Calculated properties

When rhombohedral In4ScSrO8 (space group R3m) is calculated with DFT (r2SCAN), the free-carrier plasma frequency is 2.26 eV, the r.m.s. Fermi speed is 4.71 ×10⁵ m/s, the bulk resistivity × electron mean free path is 47.0 ×10⁻¹⁶ Ω m², the lowest plasma frequency ωp is 2.24 eV, the largest intraband plasma frequency is 2.29 eV and the figure of merit ρλ along the optimal transport axis is 45.6 ×10⁻¹⁶ Ω m².
When trigonal Ta2CrSr3O9 (space group P-3m1) is calculated with r²SCAN+U, the free-carrier plasma frequency is 2.70 eV, the r.m.s. Fermi speed is 5.40 ×10⁵ m/s, the bulk resistivity × electron mean free path is 37.2 ×10⁻¹⁶ Ω m², the lowest plasma frequency ωp is 2.54 eV, the largest intraband plasma frequency is 2.78 eV and the figure of merit ρλ along the optimal transport axis is 35.9 ×10⁻¹⁶ Ω m².
We ran r²SCAN+rVV10 on trigonal Pt2TeS6 (space group P-31m) and found that its free-carrier plasma frequency is 0.65 eV, its r.m.s. Fermi speed is 2.17 ×10⁵ m/s and its bulk resistivity × electron mean free path is 263 ×10⁻¹⁶ Ω m².
When tetragonal ordered YMg0.75Zn0.25 (space group P4/mmm) is calculated with DFT (r2SCAN), the free-carrier plasma frequency is 3.04 eV, the r.m.s. Fermi speed is 3.40 ×10⁵ m/s, the bulk resistivity × electron mean free path is 20.3 ×10⁻¹⁶ Ω m², the lowest plasma frequency ωp is 3.02 eV, the largest intraband plasma frequency is 3.08 eV and the figure of merit ρλ along the optimal transport axis is 19.8 ×10⁻¹⁶ Ω m².